Simulation summary

formula	space group	case	method	result
Fr2AsCl5	I4mm	+0.75% biaxial strain in the (001) plane	r2SCAN	energy relative to the unstrained structure 0.174 meV atom⁻¹; direction-averaged in-plane stress σip (positive for tension) 0.101 GPa
Bi2Sb4SeTe8	P3m1	+2.25% shear strain between [1-100] and [11-20]	PET-OMat-S+D3(BJ) (machine-learned potential)	energy relative to the unstrained structure 1.001 meV atom⁻¹; τ 0.463 GPa
SiO2	#5	uniaxially strained by -1.5% along [100]	PBEsol	energy relative to the unstrained structure 0.681 meV atom⁻¹; uniaxial tensile stress (negative in compression) -0.826 GPa
La4Se3O4	#38	-2.4% biaxial (010) strain at constant perpendicular cell length	PET-MAD-S 1.6 (machine-learned potential)	energy relative to the unstrained structure 13.68 meV atom⁻¹; direction-averaged in-plane stress σip (positive for tension) -4.612 GPa